Simulation summary

We ran PET-OMat-S (machine-learned potential) on Hg2 Se2 Te1 Zn1 in I-4m2 and found that its softest optical mode frequency at q = 0 (negative if unstable) is 18.21 cm-1. We ran r2SCAN meta-GGA on the barium copper scandium oxide Ba<sub>2</sub>Cu<sub>3</sub>ScO<sub>6</sub> in P4/mmm and found that its nearest-neighbour Cu–O distance is 1.80 angstrom, its nearest-neighbour Sc–O distance is 2.31 angstrom and its nearest-neighbour Ba–O distance is 2.73 angstrom. When Br1 Cl3 Pd1 Rb2 in Amm2 is calculated with r2SCAN meta-GGA, the ΔH<sub>f</sub> is -1.59 eV/atom. We ran r2SCAN meta-GGA on the Ti-Fe-In compound TiFe<sub>2</sub>In in P4/mmm (up-down-up-down spin configuration) (remark: doubtful) and found that its energy relative to the FM-initialized state is 161.4 meV per Fe atom. We ran HSE06+D3(BJ) on sulfur-site arsenic (AsS) (site 2 of 3) in Ge1 S3 Se3 Sn2 in P3m1 (1-in-12 replacement) and found that its calculated energy separation between the highest filled and lowest empty states is 0.000 eV. When a missing boron atom next to a missing nitrogen atom (VB–VN) in hexagonal boron nitride is calculated with PBE0 (remark: the host may rearrange around v_B–v_N(-2)), the trap level E<sub>t</sub> − E<sub>v</sub> (-2/-1) is 4.48 eV. When the Ta-V compound Ta<sub>4</sub>V<sub>3</sub> in P6/mmm is calculated with PET-MAD-S 1.6 (machine-learned potential), the stiffness matrix element C44 is 87.83 GPa, the VRH Poisson's ratio is 0.287, the isotropic aggregate V<sub>P</sub> is 4.637 km s⁻¹, the polycrystalline shear wave velocity is 2.534 km s⁻¹ and the Θ<sub>D</sub> (elastic) is 331.9 K. When Ca2Zn3Sn in Fmmm is calculated with r2SCAN meta-GGA, the plasma frequency ω<sub>p</sub> is 3.34 eV, the root-mean-square Fermi velocity is 5.20 ×10⁵ m/s, the resistivity–mean free path product (ρλ) is 24.6 ×10⁻¹⁶ Ω m², the minimum plasma frequency is 2.99 eV, the ω<sub>p</sub>,max is 3.63 eV and the ρ<sub>0λ</sub> along the best axis is 20.3 ×10⁻¹⁶ Ω m². We ran r2SCAN+rVV10 on the potassium silver telluride K<sub>4</sub>AgTe<sub>3</sub> in I4/mcm and found that its mean atomic volume is 32.5 Å³ per atom. When MnTa3Se8 in Imm2 is calculated with r2SCAN+rVV10, the N(E<sub>F</sub>) is 0.36 per eV per atom. When the strontium aluminum hydride SrAlH<sub>5</sub> in Pbcm is calculated with HSE06 hybrid DFT, the calculated bandgap is 3.85 eV. When the bismuth palladium indium sulfide BiPdIn<sub>2</sub>S<sub>6</sub> in P2<sub>1</sub>/m is calculated with r2SCAN+rVV10, the n(Bi 6s) per atom summed over filled states is 1.9, the band center ε_6s − E<sub>F</sub> of occupied Bi states is -10.31 eV, the n(Bi 6p) per atom summed over filled states is 2.2, the n(Pd 4d) per atom summed over filled states is 8.7, the band center ε_4d − E<sub>F</sub> of occupied Pd states is -3.51 eV and the n(In 5s) per atom summed over filled states is 0.9. When cubic As12 Pr1 Ru4 in Im3̄ is calculated with DFT (PBEsol), the electronic DOS in a window of about ±0.4 eV centered on the Fermi energy is 0.760 states/eV per atom, the spin polarization P close to the Fermi level is 46.97 % and the largest local spin magnetic moment μ<sub>spin</sub> is 1.873 Bohr magnetons. When amorphous Ge<sub>35</sub>Si<sub>16</sub>Te<sub>49</sub> is calculated with r2SCAN meta-GGA (remark: a learned potential made the glass), the low-frequency dielectric constant is 23.6. When fcc thorium is calculated with r2SCAN meta-GGA, the average atomic basin volume of thorium from Bader analysis is 32.0 Å^3. When the scandium cobalt silicide ScCo<sub>2</sub>Si<sub>2</sub> in I4/mmm is calculated with r2SCAN meta-GGA, the pressure coefficient dω/dp of the highest optical phonon is 5.3 cm-1/GPa, the Grüneisen parameter of the highest-frequency mode is 1.85, the smallest Gruneisen parameter of phonon modes at 50 cm-1 and above is 0.96 and the incompressibility is 171 GPa. Measurements on Eu(OH)3 (P63/m) find a formation enthalpy of -1332 kJ/mol (298 K). We ran r2SCAN meta-GGA on Eu(OH)3 in P63/m and found that its ΔH<sub>f</sub> is -1.83 eV/atom. We ran r2SCAN with HSE06 band edges on cadmium-site indium (InCd) in magnesium cadmium oxide Mg<sub>2</sub>CdO<sub>3</sub> in P-3m1 (growth conditions most conducive to defect formation) and found that its defect formation energy at mid-gap is -0.54 eV. When CsCoCl<sub>3</sub>·2H<sub>2</sub>O in Pcca is calculated with r2SCAN+U, the elastic stiffness C11 is 61.1 GPa, the elastic stiffness C12 is 11.0 GPa, the elastic stiffness C13 is 16.2 GPa, the elastic stiffness C22 is 28.6 GPa, the elastic stiffness C23 is 8.7 GPa and the elastic stiffness C33 is 38.1 GPa. We ran r2SCAN meta-GGA on the scandium iridium aluminum silicide Sc<sub>3</sub>IrAl<sub>3</sub>Si<sub>2</sub> in P-62m and found that its n(Si 3p) per atom summed over filled states is 3.2 and its band center ε_3p − E<sub>F</sub> of occupied Si states is -3.41 eV. We ran DFT (PBEsol) on the Mn-Co-Al-In compound Mn<sub>2</sub>Co<sub>4</sub>Al<sub>3</sub>In<sub>3</sub> in I4/mmm and found that its stiffness matrix element C13 is 121.5 GPa, its stiffness matrix element C33 is 154.0 GPa, its stiffness matrix element C44 is 95.30 GPa, its largest local spin magnetic moment μ<sub>spin</sub> is 2.624 Bohr magnetons, its VRH Poisson's ratio is 0.300 and its isotropic aggregate V<sub>P</sub> is 5.385 km s⁻¹. We ran r2SCAN+rVV10 on C18H14N2O4 in P-1 and found that its elastic stiffness C11 is 26.9 GPa, its elastic stiffness C12 is 24.2 GPa, its elastic stiffness C13 is 13.2 GPa, its elastic stiffness C22 is 61.7 GPa, its elastic stiffness C23 is 19.0 GPa and its elastic stiffness C33 is 17.1 GPa. We ran r2SCAN+rVV10 on a Fm-3m Ag(100)/Pa-3 CuS<sub>2</sub>(100) junction and found that its work of separation is 1.20 J m-2, its shortest film–substrate distance is 2.57 angstrom and its contact potential is -0.97 eV. When the Y-Au-Zn-In compound YAuZnIn in F-43m is calculated with r2SCAN meta-GGA, the calculated band gap including spin-orbit coupling is 0.00 eV.